Na15Ba12HfAs16 [P1]; r2SCAN+rVV10; volume of the unit cell 1236 Å³; number of formula units Z 1; volume per atom 28.09 Å³
RbMnZnAs2 [I-4m2]; r2SCAN; conventional cell volume 246.3 Å³; number of formula units Z 2
Zr2TiO3 [P-6]; r2SCAN+U; volume of the unit cell 72.60 Å³; number of atoms in the cell 6
Heusler TiFe2Sn [Fm-3m]; LDA; volume of the unit cell (Z = 4) 206.3 Å³
Fe7Co [Im-3m]; LDA; unit-cell volume 167.5 Å³; number of formula units Z 2
CsHfF5 [Cmm2]; r2SCAN; unit cell volume 239.0 Å³; number of formula units Z 2
SrGdMnRhO6 [Pc]; r2SCAN+U; volume of the unit cell (Z = 2) 230.0 Å³
Ga4PAs3 [Amm2]; PBEsol; volume of the conventional unit cell 351.7 Å³; number of formula units Z 2
OsInGa [Fdd2]; r2SCAN+rVV10; unit cell volume 387.6 Å³; number of formula units Z 8
Sr5Au6 [Cmmm]; r2SCAN; cell volume V (22 atoms) 629.9 Å³; volume per atom 28.63 Å³
NbW4Mo [P3m1]; PBEsol; unit cell volume 95.29 Å³; number of atoms in the cell 6; volume per atom 15.88 Å³
Ge5C3 [P-43m]; r2SCAN; unit-cell volume (Z = 1) 116.1 Å³; volume per atom 14.51 Å³
La3Au3Al4Ga2 [Cm]; PET-OMat-S (machine-learned potential); unit cell volume 541.6 Å³; number of formula units Z 2
C2H6O6P2Pu [P21/c]; r2SCAN+rVV10; volume of the conventional unit cell (Z = 4) 786.8 Å³; volume per atom 11.57 Å³
NaLaSnSe4 [P21]; r2SCAN+rVV10; volume of the unit cell 400.7 Å³; number of formula units Z 2
Y7Th2C3N3F6 [P3m1]; r2SCAN; unit-cell volume 320.2 Å³; number of formula units Z 1
ScTiP [P4/nmm]; PET-OMAD-S (machine-learned potential); cell volume (Z = 2) 96.71 Å³; volume per atom 16.12 Å³
C4H8N10O8 [P-1]; PET-OMAD-S+D3(BJ) (machine-learned potential); volume of the conventional unit cell 291.2 Å³; number of formula units Z 1
BaSrTi2O6 [Pm]; PET-OMAD-S (machine-learned potential); volume of the conventional unit cell 122.6 Å³; number of atoms in the cell 10; volume per atom 12.26 Å³
WFePt6 [P4/mmm]; MACE-MPA-0 (machine-learned potential); unit cell volume (8 atoms) 122.2 Å³
BaCaZr2O6 [Cmcm]; PBE; volume of the conventional unit cell 569.5 Å³; number of formula units Z 4; volume per atom 14.24 Å³
PbHfO3 [R3m]; PBEsol; conventional cell volume (hexagonal axes, 15 atoms) 213.6 Å³
NiAl7 [P-6m2]; PBEsol; cell volume V (Z = 1) 122.0 Å³; volume per atom 15.24 Å³
LiMg7Fe8Ge8 [P4mm]; r2SCAN; unit cell volume 381.4 Å³; number of formula units Z 1